Calculated properties

Crystal, Symmetry, Case, Theory, Remark, Result
MnPt4 intermetallic, I4/m, -, PBEsol+DMFT, not the ground state, maximum PM-phase persistent d-shell moment 3.930 μ_B; instantaneous d-shell moment (maximum over sites) 4.038 μ_B
SrCuO6I, P312, "+1.5% uniaxial strain along [1-100], other dimensions held", PBEsol+DMFT, -, maximum PM-phase persistent d-shell moment 1.590 μ_B; instantaneous d-shell moment (maximum over sites) 1.679 μ_B
FeIr2Zn, P4/mmm, -, PBEsol+DMFT, -, maximum PM-phase persistent d-shell moment 1.352 μ_B; instantaneous d-shell moment (maximum over sites) 2.172 μ_B
MgPd3Ni2 intermetallic, P-3m1, -, PBEsol+DMFT, -, maximum PM-phase persistent d-shell moment 0.849 μ_B; instantaneous d-shell moment (maximum over sites) 1.039 μ_B
KTlInTiCl6, R3, -, PBEsol+DMFT, -, maximum PM-phase persistent d-shell moment 1.001 μ_B; instantaneous d-shell moment (maximum over sites) 1.389 μ_B
YMn2B2 (yttrium manganese boride), I4/mmm, "neutral antisite yttrium on the manganese sublattice, 25-atom cell", PBEsol+DMFT, -, maximum PM-phase persistent d-shell moment 1.282 μ_B; instantaneous d-shell moment (maximum over sites) 2.305 μ_B
AlCrNi2C (aluminum chromium nickel carbide), P4/mmm, -, PBEsol+DMFT, -, maximum PM-phase persistent d-shell moment 0.910 μ_B; instantaneous d-shell moment (maximum over sites) 2.080 μ_B; quasiparticle mass enhancement factor m*/mb 2.089
HfVBr6 (hafnium vanadium bromide), P-31m, -, PBEsol+DMFT, -, maximum PM-phase persistent d-shell moment 2.931 μ_B; instantaneous d-shell moment (maximum over sites) 3.057 μ_B
TiFe3Al2 intermetallic, P4/mmm, "neutral antisite aluminum on the titanium sublattice, 24-atom cell", PBEsol+DMFT, -, maximum PM-phase persistent d-shell moment 0.736 μ_B; instantaneous d-shell moment (maximum over sites) 1.786 μ_B
Cs2AgCuBr6, I4/mmm, -, PBEsol+DMFT, -, maximum PM-phase persistent d-shell moment 0.008 μ_B; instantaneous d-shell moment (maximum over sites) 0.304 μ_B; quasiparticle mass enhancement factor m*/mb 1.000
Co4Au5, I4/mmm, -, PBEsol+DMFT, -, maximum PM-phase persistent d-shell moment 1.650 μ_B; instantaneous d-shell moment (maximum over sites) 1.874 μ_B
Hf2TaFe intermetallic, Fmmm, -, PBEsol+DMFT, -, maximum PM-phase persistent d-shell moment 0.632 μ_B; instantaneous d-shell moment (maximum over sites) 1.784 μ_B; quasiparticle mass enhancement factor m*/mb 1.544
TiFe2Zn intermetallic, P4/mmm, on the lattice of TiFe2Cd, PBEsol+DMFT, -, maximum PM-phase persistent d-shell moment 1.482 μ_B; instantaneous d-shell moment (maximum over sites) 2.208 μ_B; quasiparticle mass enhancement factor m*/mb 2.890
Ni3S (nickel sulfide), C2/m, -, PBEsol+DMFT, -, maximum PM-phase persistent d-shell moment 0.183 μ_B; instantaneous d-shell moment (maximum over sites) 1.025 μ_B; quasiparticle mass enhancement factor m*/mb 1.715
CoAg2Cu intermetallic, P4/mmm, -, PBEsol+DMFT, -, maximum PM-phase persistent d-shell moment 1.784 μ_B; instantaneous d-shell moment (maximum over sites) 1.916 μ_B
Ba2FeIr4Ge3 (barium iron iridium germanide), P-4m2, -, PBEsol+DMFT, -, maximum PM-phase persistent d-shell moment 2.690 μ_B; instantaneous d-shell moment (maximum over sites) 2.869 μ_B
VSn2PtSe8 (vanadium tin platinum selenide), P3m1, -, PBEsol+DMFT, -, maximum PM-phase persistent d-shell moment 1.647 μ_B; instantaneous d-shell moment (maximum over sites) 2.249 μ_B; quasiparticle mass enhancement factor m*/mb 2.761
Ta3Ru4Cu, Pmmm, "neutral Cu vacancy, 32-atom cell", PBEsol+DMFT, -, maximum PM-phase persistent d-shell moment 0.079 μ_B; instantaneous d-shell moment (maximum over sites) 1.492 μ_B
MoSn2S4Se2, C2/m, +2% biaxial strain in the (001) plane, PBEsol+DMFT, -, maximum PM-phase persistent d-shell moment 1.520 μ_B; instantaneous d-shell moment (maximum over sites) 2.238 μ_B
ZrNiSn intermetallic, P6_3mc, -, PBEsol+DMFT, -, maximum PM-phase persistent d-shell moment 0.027 μ_B; instantaneous d-shell moment (maximum over sites) 1.004 μ_B; quasiparticle mass enhancement factor m*/mb 1.137
Ti2PtAl3 intermetallic, P3m1, -, PBEsol+DMFT, -, maximum PM-phase persistent d-shell moment 0.160 μ_B; instantaneous d-shell moment (maximum over sites) 1.661 μ_B; quasiparticle mass enhancement factor m*/mb 1.140
MoCrIr6 intermetallic, P4/mmm, -, PBEsol+DMFT, -, maximum PM-phase persistent d-shell moment 1.957 μ_B; instantaneous d-shell moment (maximum over sites) 2.715 μ_B
Cs2NiRhS4 (cesium nickel rhodium sulfide), P2/c, -, PBEsol+DMFT, -, maximum PM-phase persistent d-shell moment 0.672 μ_B; instantaneous d-shell moment (maximum over sites) 1.215 μ_B; quasiparticle mass enhancement factor m*/mb 1.963
RuGeO4, Cmmm, on the lattice of RuWO4, PBEsol+DMFT, -, maximum PM-phase persistent d-shell moment 1.423 μ_B; instantaneous d-shell moment (maximum over sites) 1.962 μ_B; quasiparticle mass enhancement factor m*/mb 3.347
MnFe3Al2 intermetallic, Cmmm, at 2 GPa, PBEsol+DMFT, -, maximum PM-phase persistent d-shell moment 1.958 μ_B; instantaneous d-shell moment (maximum over sites) 2.607 μ_B; quasiparticle mass enhancement factor m*/mb 2.855
BaVS3 (barium vanadium sulfide), Pm-3m, -, PBEsol+DMFT, -, maximum PM-phase persistent d-shell moment 0.559 μ_B; instantaneous d-shell moment (maximum over sites) 1.864 μ_B; quasiparticle mass enhancement factor m*/mb 1.503
Ti2VS2Se4, P3m1, -, PBEsol+DMFT, -, maximum PM-phase persistent d-shell moment 0.613 μ_B; instantaneous d-shell moment (maximum over sites) 1.864 μ_B; quasiparticle mass enhancement factor m*/mb 1.538
TaVSi2P2, P4mm, on the lattice of TaVSi2As2, PBEsol+DMFT, -, maximum PM-phase persistent d-shell moment 0.127 μ_B; instantaneous d-shell moment (maximum over sites) 1.808 μ_B; quasiparticle mass enhancement factor m*/mb 1.116
Hf4VC5 (hafnium vanadium carbide), -, "(001) film, about 11 Å thick ({100} on the underlying cubic axes), with Si for the outermost C", PBEsol+DMFT, -, maximum PM-phase persistent d-shell moment 0.176 μ_B; instantaneous d-shell moment (maximum over sites) 1.767 μ_B; quasiparticle mass enhancement factor m*/mb 1.052
Pd9Ni2Se (palladium nickel selenide), P4/mmm, -, PBEsol+DMFT, -, maximum PM-phase persistent d-shell moment 0.744 μ_B; instantaneous d-shell moment (maximum over sites) 1.042 μ_B
Cu2MnSiSe4, I-42m, +1.6% biaxial strain in the (001) plane, PBEsol+DMFT, -, maximum PM-phase persistent d-shell moment 4.833 μ_B; instantaneous d-shell moment (maximum over sites) 4.851 μ_B
ZrCr3Al2C2 (zirconium chromium aluminum carbide), P3m1, -, PBEsol+DMFT, -, maximum PM-phase persistent d-shell moment 0.538 μ_B; instantaneous d-shell moment (maximum over sites) 1.993 μ_B; quasiparticle mass enhancement factor m*/mb 1.395